Calculated properties

Y2MgCu2 (Cmmm, #65) | r2SCAN | crystallographic density Dx: 4.99 g/cc | E_hull (compound itself excluded from the hull): -10 meV atom⁻¹ | cohesion energy: 3.78 eV atom⁻¹ | D(EF): 0.73 per eV per atom
SrFe2Ge2 (C2/m) | r2SCAN | crystallographic density Dx: 6.13 g/cc | E_hull (compound itself excluded from the hull): 92 meV atom⁻¹ | cohesion energy: 4.04 eV atom⁻¹ | D(EF): 0.38 per eV per atom
RbHo(SO4)2 (P-3m1, #164) | r2SCAN | crystallographic density Dx: 3.59 g/cc | E_hull (compound itself excluded from the hull): 21 meV atom⁻¹
Cs2LiYH6 (Fm-3m, #225) | r²SCAN+rVV10 | crystallographic density Dx: 3.44 g/cc | E_hull (compound itself excluded from the hull): 122 meV atom⁻¹ | cohesion energy: 2.54 eV atom⁻¹
SrOs2O6 (R32, #155) | r2SCAN | crystallographic density Dx: 8.25 g/cc | E_hull (compound itself excluded from the hull): 88 meV atom⁻¹ | cohesion energy: 5.50 eV atom⁻¹
K2PtTe2 (Immm, #71) | r²SCAN+rVV10 | crystallographic density Dx: 5.52 g/cc | E_hull (compound itself excluded from the hull): -48 meV atom⁻¹ | cohesion energy: 3.53 eV atom⁻¹
Na2ZnSe2 (Ibam, #72) | r²SCAN+rVV10 | crystallographic density Dx: 3.87 g/cc | cohesion energy: 2.97 eV atom⁻¹
KHf3P4 (R-3m, #166) | r2SCAN | crystallographic density Dx: 6.96 g/cc | E_hull (compound itself excluded from the hull): 26 meV atom⁻¹ | cohesion energy: 5.38 eV atom⁻¹ | D(EF): 0.22 per eV per atom
α-zirconium nitride iodide (Pmmn, #59) | r²SCAN+D3 | crystallographic density Dx: 5.29 g/cc | E_hull (compound itself excluded from the hull): -126 meV atom⁻¹; vs experiment: density = 5.31 g/cm³ (FeOCl type, X-ray density, X-ray powder diffraction)
Sr2PtGaGe2 (P-6m2, #187) | r²SCAN+rVV10 | crystallographic density Dx: 6.65 g/cc | E_hull (compound itself excluded from the hull): 34 meV atom⁻¹ | cohesion energy: 4.31 eV atom⁻¹ | D(EF): 0.32 per eV per atom
KRu2Ge2 (I4/mmm) | r2SCAN | crystallographic density Dx: 6.34 g/cc | cohesion energy: 4.37 eV atom⁻¹ | D(EF): 0.61 per eV per atom
Hf2PbB (P63/mmc) | r2SCAN | crystallographic density Dx: 12.43 g/cc | E_hull (compound itself excluded from the hull): -35 meV atom⁻¹ | cohesion energy: 6.00 eV atom⁻¹ | D(EF): 0.25 per eV per atom
SrIr2In3 (P6/mmm, #191), no spin | r2SCAN | crystallographic density Dx: 10.35 g/cc | cohesion energy: 4.24 eV atom⁻¹ | D(EF): 0.68 per eV per atom
molybdenum sulfoselenide (MoSeS) (Pm, #6) | r2SCAN | crystallographic density Dx: 5.61 g/cc | E_hull (compound itself excluded from the hull): 2 meV atom⁻¹ | cohesion energy: 4.57 eV atom⁻¹
RbCaCl3 (R-3c) | r2SCAN | crystallographic density Dx: 2.54 g/cc | E_hull (compound itself excluded from the hull): 6 meV atom⁻¹ | cohesion energy: 3.92 eV atom⁻¹
HfNiGa (P-62m, #189) | r2SCAN | crystallographic density Dx: 11.20 g/cc | cohesion energy: 5.29 eV atom⁻¹ | D(EF): 0.25 per eV per atom
Ti5MoCu2 (P4mm, #99) | r²SCAN+rVV10 | crystallographic density Dx: 6.29 g/cc | cohesion energy: 4.92 eV atom⁻¹ | D(EF): 0.93 per eV per atom
Tl2Ra2O5 (Cc) | r2SCAN | crystallographic density Dx: 9.03 g/cc | E_hull (compound itself excluded from the hull): -30 meV atom⁻¹ | cohesion energy: 4.06 eV atom⁻¹
Na2SrO2 (P-3m1, #164) | r²SCAN+rVV10 | crystallographic density Dx: 3.70 g/cc | E_hull (compound itself excluded from the hull): 17 meV atom⁻¹ | cohesion energy: 4.01 eV atom⁻¹
CeTi2O6 (P-31m, #162) | r2SCAN | crystallographic density Dx: 5.05 g/cc | E_hull (compound itself excluded from the hull): 39 meV atom⁻¹ | cohesion energy: 6.79 eV atom⁻¹
LiHf2N3 (C2/m) | optB86b-vdW | crystallographic density Dx: 9.92 g/cc | E_hull (compound itself excluded from the hull): -35 meV atom⁻¹
KNb(BO3)2 (R-3, #148) | r2SCAN | crystallographic density Dx: 3.31 g/cc | E_hull (compound itself excluded from the hull): 17 meV atom⁻¹ | cohesion energy: 6.35 eV atom⁻¹
LiMg7Sn4 (P-43m, #215) | PBE | crystallographic density Dx: 3.46 g/cc | cohesion energy: 2.27 eV atom⁻¹ | D(EF): 0.26 per eV per atom
Sc2Mg5Sn2C (R-3m, #166) | PBEsol | crystallographic density Dx: 3.62 g/cc | D(EF): 0.50 per eV per atom
NaSr2SbO (Cmcm, #63) | r2SCAN | crystallographic density Dx: 4.35 g/cc | E_hull (compound itself excluded from the hull): 51 meV atom⁻¹ | cohesion energy: 3.77 eV atom⁻¹
VIrGe (Pnma) | r2SCAN | crystallographic density Dx: 11.72 g/cc | cohesion energy: 5.70 eV atom⁻¹ | D(EF): 0.09 per eV per atom
EuZnSbH (P4/nmm, #129) | r2SCAN | crystallographic density Dx: 7.10 g/cc | E_hull (compound itself excluded from the hull): -20 meV atom⁻¹ | cohesion energy: 2.79 eV atom⁻¹ | D(EF): 0.17 per eV per atom
MgHfIr2 (Fm-3m) | PBEsol | crystallographic density Dx: 15.44 g/cc | D(EF): 0.07 per eV per atom
NaLiW2N2F8 (C2, #5) | r2SCAN | crystallographic density Dx: 5.00 g/cc | E_hull (compound itself excluded from the hull): 46 meV atom⁻¹ | cohesion energy: 4.91 eV atom⁻¹
Cs3Tl3Bi2 (Cmcm) | PBE | crystallographic density Dx: 5.74 g/cc | cohesion energy: 1.94 eV atom⁻¹
KAlP2S6 (P312, #149) | r2SCAN | crystallographic density Dx: 2.14 g/cc | E_hull (compound itself excluded from the hull): -10 meV atom⁻¹ | cohesion energy: 3.69 eV atom⁻¹
YIn3Cl6 (P21/c, #14) | r²SCAN+rVV10 | crystallographic density Dx: 3.69 g/cc | E_hull (compound itself excluded from the hull): 27 meV atom⁻¹ | cohesion energy: 3.69 eV atom⁻¹